r2SCAN with spin–orbit coupling predicts that C30H34 in P-1 has a band gap Eg including spin-orbit coupling (r2SCAN) of 0.93 eV.